First-principles data

| Formula | Symmetry | Case | Method | Result |
|---|---|---|---|---|
| monoclinic BiSbTe$_3$ | P2/m, no. 10 | S interstitial defect (S$_{i}$) | r2SCAN+rVV10, against HSE06's band edges | deepest defect level measured from the nearest band edge 0.17 eV |
| tetragonal Sr$_{12}$Al$_{14}$O$_{33}$ (strontium aluminum oxide) | I$\bar{4}$, no. 82 | C interstitial defect (C$_{i}$) | r2SCAN, against HSE06's band edges | deepest defect level measured from the nearest band edge 1.34 eV |
| PbS | Cmcm | interstitial H | r2SCAN+rVV10, against HSE06's band edges | deepest defect level measured from the nearest band edge 0.14 eV; donor depth below E$_c$ 0.14 eV; E$_A$ − E$_V$ 1.48 eV; E$_f$(H_i⁺, E$_F$ = E$_{VBM}$) 0.38 eV |